First-principles data

GGA-PBE predicts that RbNaS in P4/nmm, no. 129 has a density of 2.72 g/cm³, an energy above competing phases of -23 meV/atom and a cohesive energy of 2.71 eV/atom.
GGA-PBE gives Na5Mn6Sb4P2 in I4/mmm, no. 139 a density of 4.43 g/cm³, an energy above competing phases of 132 meV/atom, a cohesive energy of 2.98 eV/atom and a states at Fermi level of 0.29 per eV per atom.
r²SCAN+U gives V2MoO6 in P42/mnm, no. 136 a density of 5.22 g/cm³, an energy above competing phases of 5 meV/atom and a states at Fermi level of 0.17 per eV per atom.
r²SCAN+U gives cobalt pyroarsenate in P-31m, no. 162 a density of 4.23 g/cm³.
GGA-PBE gives Ni(OH)Cl in R3m, no. 160 a density of 3.42 g/cm³, an energy above competing phases of 80 meV/atom and a cohesive energy of 3.67 eV/atom. In the lab, Ni(OH)Cl (C19 type, hexagonal 6-layer cell, R-3m) shows a density of 3.57 g/cm³ (293 K, displacement in decalin).
r²SCAN gives Y2TaN3 in C2/m, no. 12 a density of 8.64 g/cm³, an energy above competing phases of 92 meV/atom, a cohesive energy of 6.76 eV/atom and a states at Fermi level of 0.28 per eV per atom.
r²SCAN gives GdNpO4 in P4/mmm, no. 123 a density of 9.88 g/cm³ and a cohesive energy of 6.85 eV/atom.
r²SCAN+U predicts that calcium ferrite in Cmcm, no. 63 has a density of 4.78 g/cm³ and an energy above competing phases of 21 meV/atom. In the lab, CaFe2O4 (Pnma) shows a density of 4.68 g/cm³.
r²SCAN predicts that ScMn3FeIr5 in I41md has a density of 14.36 g/cm³, an energy above competing phases of 90 meV/atom, a cohesive energy of 5.86 eV/atom and a states at Fermi level of 0.62 per eV per atom.
r²SCAN gives Li2Al3Si in P-4m2, no. 115 a density of 1.83 g/cm³, an energy above competing phases of 187 meV/atom, a cohesive energy of 3.10 eV/atom and a states at Fermi level of 0.21 per eV per atom.
r²SCAN predicts that LiVMoO4 in Imma, no. 74 (no spin) has a density of 5.19 g/cm³, a cohesive energy of 5.49 eV/atom and a states at Fermi level of 0.763 per eV per atom.
r²SCAN gives double perovskite LiBa2OsO6 a density of 7.10 g/cm³, an energy above competing phases of -81 meV/atom, a cohesive energy of 5.34 eV/atom and a states at Fermi level of 0.37 per eV per atom.
r²SCAN gives SrPdPb2Bi in I4mm, no. 107 a density of 9.11 g/cm³, a cohesive energy of 3.23 eV/atom and a states at Fermi level of 0.285 per eV per atom.
GGA-PBE gives SrIn2AsP in P-3m1 a density of 5.00 g/cm³, an energy above competing phases of 5 meV/atom, a cohesive energy of 3.15 eV/atom and a states at Fermi level of 0.002 per eV per atom.
r²SCAN predicts that BeB2C2 in Pmc21, no. 26 has a density of 2.29 g/cm³ and a cohesive energy of 6.42 eV/atom.
GGA-PBEsol predicts that IrPd in P4/mmm, no. 123 has a density of 17.42 g/cm³, a mean distance to the nearest neighbour of 2.718 Å, a mean distance from Pd to its 12 nearest neighbours of 2.720 Å and a mean distance from Ir to its 12 nearest neighbours of 2.720 Å.